DFT results

At the AM05 level, zinc-blende ZnTe shows a cell volume of 225.2 Å³ and a number of formula units Z of 4. According to r2SCAN, Al2B6Fe3Ni18 (R-3m) has a cell volume (hexagonal axes) of 849.1 Å³ and a number of formula units Z of 3. According to revPBE, LaZn (Pm-3m) has a cell volume of 54.82 Å³ and a number of atoms in the cell of 2. At the MACE-MPA-0 (machine-learned potential) level, Al2LuO6Yb (P-3m1) shows a cell volume (Z = 1) of 116.5 Å³ and a volume per atom of 11.65 Å³.